Calculated properties

Task: estimate the DFT (r2SCAN) result for Al5La3O12 garnet.
Answer: separation between the STH level and the top of the valence band 1.76 eV and hole self-trapping energy 0.44 eV

Task: estimate the DFT (r2SCAN) result for SnZr3O8 (space group I-42m).
Answer: separation between the STH level and the top of the valence band 2.22 eV and hole self-trapping energy 0.633 eV

Task: estimate the DFT (r2SCAN) result for CaFe2O4-type Ga2CaO4.
Answer: separation between the STH level and the top of the valence band 1.96 eV and hole self-trapping energy 0.73 eV